monoclinic U₂PaK₃As₆ in C2/m was studied in r2SCAN+rVV10, where its hole mass (along a) equals 1.6 m_e, its hole mass (along b) equals 1.7 m_e and its hole mass (normal to the ab plane) equals 22 m_e. tetragonal CdGeN₂ in I4̄2d was studied in DFT (r2SCAN), where its field gradient Vzz (Cd) equals 10.9 ×10²¹ V/m², its field gradient's asymmetry (Cd) equals 0.00, its field gradient Vzz (Ge) equals -0.89 ×10²¹ V/m², its field gradient's asymmetry (Ge) equals 0.00, its quadrupole coupling size (Ge) equals 4.24 MHz and its highest NQR line (Ge) equals 0.707 MHz.